Rb3K3CrBr8 (C2/m) | DFT-HSE06 | max abs(m) in Cr atomic spheres 3.62 μB
Cu2O4P (P-1, triclinic) | DFT-HSE06 | max abs(m) in Cu atomic spheres 0.78 μB
Ca3O12Si3Ti2 garnet | DFT-HSE06 | max abs(m) in Ti atomic spheres 0.72 μB
CsBiCuCl6 (C2) | DFT-HSE06 | max abs(m) in Cu atomic spheres 0.67 μB
CuF8H2Sn (P-1, triclinic) | DFT-HSE06 | max abs(m) in Cu atomic spheres 0.83 μB
Co3O24P6W (P1, triclinic) | DFT-HSE06 | max abs(m) in Co atomic spheres 3.18 μB | max abs(m) in O atomic spheres 0.40 μB
CsMgPdF6 (Imma) | DFT-HSE06 | max abs(m) in Pd atomic spheres 0.60 μB
Mg2FeWO6 (P1) | DFT-HSE06 | max abs(m) in Fe atomic spheres 3.37 μB
CrCuO3 (C2/m, monoclinic) | DFT-HSE06 | max abs(m) in Cr atomic spheres 1.77 μB | max abs(m) in Cu atomic spheres 0.76 μB | max abs(m) in O atomic spheres 0.19 μB
MnCrF4 (P21/c) | DFT-HSE06 | max abs(m) in Mn atomic spheres 4.23 μB | max abs(m) in Cr atomic spheres 3.10 μB
DyCrO3 (Pnma) | DFT-HSE06 (remark: 4f moments left out) | max abs(m) in Cr atomic spheres 2.41 μB; vs observed: ordered moment = 2.8 μB (orthorhombic perovskite, for Cr, neutron diffraction)
LiNa3NiO6Te (C2, monoclinic) | DFT-HSE06 | max abs(m) in Ni atomic spheres 1.72 μB